First-principles data

LaS3Sc (Pnma, No. 62), at 600 kelvin by DFT-r2SCAN -> a-axis phonon thermal conductivity κph 0.90 W/mK, lattice thermal conductivity along the b axis 1.6 W/mK, lattice thermal conductivity κl in the c direction 1.1 W/mK